First-principles data

Q: What does PBEsol+D3(BJ) give for LaInOSe₂ in No. 129?
A: The unit cell volume (Z = 2) is 218.6 Å³.

Task: estimate the DFT (r2SCAN) result for barium nickel iron nitride (BaNi₂Fe₂N₄) in No. 2.
Answer: unit cell volume 928.8 Å³, number of formula units Z 8 and volume per atom 12.90 Å³

Task: estimate the r²SCAN+rVV10 result for cesium sodium americium iodide (Cs₂NaAmI₆) in No. 225.
Answer: unit cell volume (40 atoms) 1824 Å³ and volume per atom 45.59 Å³

Task: estimate the rev-vdW-DF2 result for Bi₆Cu₃S₁₀I in No. 62.
Answer: unit cell volume 1913 Å³, number of atoms in the cell 80 and volume per atom 23.91 Å³

Task: estimate the SevenNet-l3i5+D3(BJ) (machine-learned potential) result for BiSbTe₃ in No. 10.
Answer: unit cell volume (Z = 2) 325.0 Å³

Task: estimate the DFT (r2SCAN) result for zirconium molybdenum nitride (ZrMo₂N₄) in No. 58.
Answer: unit cell volume (Z = 2) 159.3 Å³

Q: What does DFT (r2SCAN) give for B2 VRu in Pm-3m?
A: The unit cell volume (2 atoms) is 26.73 Å³.

Q: What does DFT (r2SCAN) give for scandium iron boride (ScFe₄B) in No. 191?
A: The unit cell volume is 148.2 Å³, the number of formula units Z is 2 and the volume per atom is 12.35 Å³.

Q: What does GFN1-xTB (tight binding) give for HfSi₃C₄ in No. 156?
A: The unit cell volume is 100.2 Å³ and the number of atoms in the cell is 8.

Task: estimate the Stillinger-Weber (force field) result for cadmium mercury telluride (CdHgTe₂) in No. 156.
Answer: unit cell volume 135.4 Å³ and number of formula units Z 1

Task: estimate the DFT (r2SCAN) result for Y4Mg3Ga in P4/mmm.
Answer: unit cell volume (Z = 1) 210.5 Å³

Q: What does SevenNet-0 (machine-learned potential) give for ordered Ti₆ZnAl₀.₅Ga₀.₅ in No. 202?
A: The unit cell volume is 1041 Å³, the number of atoms in the cell is 64 and the volume per atom is 16.27 Å³.